Compound	Symmetry	Method	Remark	Result
Cl8CsMoTl2	P2/m, No. 10	HSE06	-	maximum absolute local magnetic moment on Mo (atomic-sphere integration) 1.71 Bohr magnetons; maximum absolute local magnetic moment on Tl (atomic-sphere integration) 0.18 Bohr magnetons
BiIn2S4	Imma, No. 74	r2SCAN+rVV10	-	interband imaginary permittivity ε″ at 3 eV 4.6; interband imaginary permittivity ε″ at 5 eV 10
amorphous Mo0.4Al0.23Y0.2Zr0.17	-	r²SCAN	a learned potential made the glass; not converged	thermopower at room temperature 2.6 μV/K
Fe4HfTi3	P4/mmm, No. 123	r²SCAN	-	interband imaginary permittivity ε″ at 0.5 eV 19; interband imaginary permittivity ε″ at 0.75 eV 21; interband imaginary permittivity ε″ at 1 eV 19; interband imaginary permittivity ε″ at 1.25 eV 18; interband imaginary permittivity ε″ at 1.5 eV 22; interband imaginary permittivity ε″ at 2 eV 36